Simulation summary

We ran BEEF-vdW on InZnAs₂ (P2/m, #10) and found that its volume is 23.5 Å³ per atom.

When LaGaF (R3̄m, #166) is calculated with DFT-r2SCAN, the volume is 20.5 Å³ per atom.

We ran DFT-r2SCAN on Sr₂NiPd₆ (R3̄m, #166) and found that its volume is 18.7 Å³ per atom.

When NaV₂S₂O (P4/mmm, #123) is calculated with DFT-PBEsol, the volume is 16.2 Å³ per atom.

When ordered LaSb₀.₇₅As₀.₂₅ (Cmmm, #65) is calculated with r2SCAN+rVV10, the volume is 33.5 Å³ per atom.

We ran SevenNet-l3i5 (machine-learned potential) on MoNiAl₂ (P4/mmm, #123) (remark: doubtful: it relaxed to a cell whose proportions differ from the given one's by over 8%) and found that its volume is 13.8 Å³ per atom.

We ran PBEsol0 on InAl₅PSb₅ (P3m1, #156) and found that its volume is 28.0 Å³ per atom.

When Ca₁₁Mn₂N₁₀ (Cm, #8) is calculated with DFT-r2SCAN, the volume is 17.6 Å³ per atom.

We ran DFT-r2SCAN on BeAs₂ (C2/c, #15) and found that its volume is 18.9 Å³ per atom.

We ran DFT-HSE06 on Fe₇Al₂ (P3̄m1, #164) and found that its volume is 12.7 Å³ per atom.

We ran DFT-HSE06 on V₂Sn (I4/mmm, #139) (at 6 GPa) and found that its volume is 14.9 Å³ per atom.

We ran DFT-r2SCAN on Rb₂NaHgF₆ (I4/mmm, #139) and found that its volume is 16.9 Å³ per atom.

When Cu₅Ge (C2/m, #12) is calculated with HISS, the volume is 12.4 Å³ per atom.

When La₂AsTe (R3̄m, #166) (+1% biaxial strain in the (11-20) plane) is calculated with PET-OMat-S (machine-learned potential), the volume is 32.2 Å³ per atom.

We ran DFT-r2SCAN on Mo₆RhNi (Pm3̄, #200) and found that its volume is 14.8 Å³ per atom.

When In₂SeS₂ (P3̄m1, #164) is calculated with r2SCAN+rVV10, the volume is 23.6 Å³ per atom.